tetragonal cuprous tetrachloroaluminate (P$\bar{4}$2c), vacant Cl site
functional: DFT-HSE06
transition level ε(+/0) measured from the VBM: 1.96 eV
transition level ε(+/0) measured down from the CBM: 2.53 eV
transition level ε(0/−) measured from the VBM: 1.98 eV
transition level ε(0/−) measured down from the CBM: 2.51 eV

cubic In$_2$Rh (Fm$\bar{3}$m)
functional: DFT (LDA)
mean density of states in a window of roughly ±0.2 eV centred on E$_F$: 0.525 states/eV per atom
average v$_F$: 8.287 10⁵ m/s